Simulation summary

r2SCAN predicts that Ba3Ge2N2 (space group P2_1/m) has a mean interband contribution to Im ε between 800 and 2500 nm of 1.1, a ⟨σ_abs⟩/V over the 700–1350 nm band for a small sphere in H₂O of 4.0 μm² per μm³ and a ⟨σ_abs⟩/V over the 400–700 nm band for a small sphere in H₂O of 11.8 μm² per μm³.